Computed values

Q: What does r2SCAN give for a Mg interstitial defect (Mgᵢ) in Gd₂Si₂O₇ [P2₁/c, #14]?
A: The partial atomic volume of a single added Mg atom is 26.2 Å3 and the net cell magnetic moment change ΔM for one added Mg atom is 0.08 μB.